r2SCAN+rVV10 gives a trigonal SnSe2(0001)/orthorhombic Ca3GeO(110) stack an interfacial work of separation of 1.51 J m-2, a shortest distance across the interface of 2.40 Å and an interface dipole Δ of 1.78 eV.
r2SCAN+rVV10 predicts that a Zn(0001) coating on Al-terminated Ti2AlC(0001) has an interfacial work of separation of 1.73 J m-2, a wetting angle θ of 0 ° and an interfacial spacing d of 2.29 Å.
r2SCAN+rVV10 gives a cubic RuAl(100)/rhombohedral NaLuS2(10-14) stack, lattice match 2 (remark: this method failed a lab check: work of separation) an interfacial work of separation of 2.04 J m-2.
r2SCAN+rVV10 gives a cubic BaO(100)/cubic CsPbCl3(100) stack an interfacial work of separation of 0.696 J m-2, a shortest distance across the interface of 2.52 Å and an interface dipole Δ of -2.27 eV.
r2SCAN+rVV10 gives a cubic RuGe(100)/tetragonal ZnP2(001) stack an interfacial work of separation of 1.84 J m-2, a shortest distance across the interface of 2.20 Å and an interface dipole Δ of 0.491 eV.
r2SCAN+rVV10 predicts that Fe(110) on S-ended Ti2SC(0001) (211 MAX structure) has an interfacial work of separation of 2.94 J m-2, an effective work of adhesion min(W_sep, 2γ_metal) of 2.94 J m-2, a wetting angle θ of 88 ° and an interfacial spacing d of 1.95 Å.
r2SCAN+rVV10 predicts that Mo(110) on ZrN(110) (rock salt structure) has an interfacial work of separation of 3.87 J m-2, an effective work of adhesion min(W_sep, 2γ_metal) of 3.87 J m-2, a wetting angle θ of 82 ° and an interfacial spacing d of 2.14 Å.
r2SCAN+rVV10 predicts that I4/mcm CuAl2(110) on P63/mmc PtSn(10-10) has an interfacial work of separation of 1.92 J m-2, a shortest distance across the interface of 2.53 Å and a work function difference (CuAl2 minus PtSn) of -0.153 eV.
r2SCAN+rVV10 gives a cubic ZnSe(110)/tetragonal CdSnP2(110) stack an interfacial work of separation of 1.30 J m-2, a minimum film–substrate interatomic distance of 2.31 Å and an interface dipole Δ of 0.09 eV.
r2SCAN+rVV10 gives a monoclinic Al2O3(100)/δ-UO3(100) stack an interfacial work of separation of 0.500 J m-2, a shortest distance across the interface of 1.98 Å and an interface dipole Δ of 1.18 eV.
r2SCAN+rVV10 gives a tetragonal ZrAl3(101)/orthorhombic Zn2SnO4(010) [spinel (110)] stack (remark: this method failed a lab check: work of separation) an interfacial work of separation of 3.68 J m-2.
r2SCAN+rVV10 gives Fd-3m LaRh2(100) on P42/nmc Zn3P2(001) (remark: this method failed a lab check: work of separation) an interfacial work of separation of 2.54 J m-2.